Simulation summary

PBEsol+DMFT predicts that Fe1 Ni14 Pt1 (No. 38) has a maximum long-time d-shell magnetic moment in the paramagnetic phase of 2.650 μB and a largest instantaneous d-electron local moment of 2.858 μB.
r2SCAN gives In2 Mn1 Pd3 (No. 123) a N(E_F) of 0.37 per eV per atom.
HSE06 gives Ag2 Cu1 Mg1 (No. 139) ((110) biaxial strain, ε = -2.4%) a V/N of 16.0 Å³/atom.
r2SCAN predicts that Cs1 O8 P2 Pa1 (No. 147) has a calculated lowest direct energy gap with spin–orbit effects of 2.79 eV.
HSE06 predicts that N3 Pu1 W1 (No. 40) has a calculated E_g^dir of 0.95 eV.
r2SCAN+rVV10 gives non-crystalline ZnGaOx (Zn:Ga = 51:49) (remark: a learned potential made the glass) a constant-volume specific heat (harmonic approximation, 500 K) of 0.575 kJ/(kg K) and a constant-volume specific heat (harmonic approximation, 600 K) of 0.593 kJ/(kg K).
r2SCAN gives CaRh2Ga (P63/mmc) a V_zz at the Rh nucleus of -8.57 ×10²¹ V/m² and a Rh-site field-gradient asymmetry parameter of 0.07.
r2SCAN gives Al2 Cu3 Ga1 Se6 (No. 5) a Frohlich mass (hole) of 0.63 m₀ and an electron effective mass in the Fröhlich model of 0.14 m₀.
r2SCAN+rVV10 predicts that Ge1 Mn5 Po3 (No. 129) has a V/N of 25.9 Å³/atom.
r2SCAN gives Cu3 Mg2 Pt4 (No. 12) an ε_1 at 633 nm of -9.4 and an ε_2 at 633 nm of 22.
r2SCAN gives Nb2 Rh5 Ta1 (No. 55) an average Bader volume per Ta atom of 13.3 Å³, an average Bader volume per Nb atom of 12.7 Å³ and an average Bader volume per Rh atom of 16.7 Å³.
r2SCAN gives Ni1 Po1 (No. 194) a T_c assuming an effective Coulomb repulsion μ* of 0.10 of 0.82 K and a T_c assuming an effective Coulomb repulsion μ* of 0.16 of 0.16 K.
r2SCAN+U gives Mn2 O5 W1 (No. 2) a formation energy with respect to competing phases of 16 meV per atom.
r2SCAN predicts that NaSr2OsO6 (P21/c) has a Sr 4d partial density of states at the Fermi level per eV per Sr atom of 0.042, an Os 5d partial density of states at the Fermi level per eV per Os atom of 0.88 and an O 2p partial density of states at the Fermi level per eV per O atom of 0.15.
r2SCAN predicts that Ga1 Si2 Y2 (No. 71) has a CIELAB lightness of 78, an a* (CIELAB colour) of -1, a color parameter b* of 3 and a C* (CIELAB color) of 3.
HSE06 gives K2 O6 Sc2 Sn1 (No. 12) a calculated E_g^dir of 5.52 eV, a calculated band gap including spin-orbit coupling of 5.32 eV and a calculated lowest direct energy gap with spin–orbit effects of 5.50 eV.
r2SCAN predicts that Tc1 Ti1 W1 (No. 63) has a heat of formation of -0.41 eV/atom.
rVV10 gives Br1 F2 Ge2 I1 (No. 9) an incompressibility of 17 GPa.
PBEsol predicts that Al1 Bi1 In3 P3 (No. 160) has a lowest zone-center optical phonon frequency (negative if imaginary) of 43.36 cm⁻¹, an average κ_L at 300 K of 8.526 W m⁻¹ K⁻¹, an in-plane (⊥ c) lattice thermal conductivity at 300 K of 7.809 W m⁻¹ K⁻¹, a lattice thermal conductivity κ_L along c at 300 K of 9.961 W m⁻¹ K⁻¹ and an average lattice thermal conductivity of the isotopically pure crystal at 300 K of 8.539 W m⁻¹ K⁻¹.
r2SCAN gives a (100)-oriented As2 Ca2 O7 surface (No. 92) a γ_surf of 0.87 J/m².
r2SCAN predicts that Al4 Co1 Mg1 (No. 51) has a V_zz at the Mg nucleus of -1.53 ×10²¹ V/m², a Mg-site field-gradient asymmetry parameter of 0.61, a magnitude of e²qQ/h at the Mg site of 7.34 MHz, a highest Mg NQR frequency of 2.07 MHz, a V_zz at the Co nucleus of 1.95 ×10²¹ V/m² and a Co-site field-gradient asymmetry parameter of 0.93.
r2SCANh gives GaAlO3 (Pna21) a total magnetic moment per atom of 0.00 μB per atom.
r2SCAN gives gamma-CuTi-type ZrAg a relative increase in electrical resistivity with temperature at 300 K of 0.36 % per K, an electrical resistivity at 77 K of 2.7 μΩ-cm, a 300 K resistivity of a 8 nm line along the most conductive of the three axes of 30 μΩ-cm, an electronic mean free path λ at T = 300 K weighted by contribution to the current of 8.7 nm, a Drude relaxation time at 300 K of 15 fs and a κ_el at 300 K from the Wiedemann–Franz relation of 46 W m⁻¹ K⁻¹.
HSE06 gives F9 Mn2 Ni1 Tl3 (No. 164) a calculated E_g^dir of 4.55 eV and a calculated band gap including spin-orbit coupling of 4.41 eV.